r2SCAN predicts that monoclinic RhNiLa$_{4}$ [P2$_{1}$/m, no. 11] has a formation energy per atom of -0.4 eV per atom.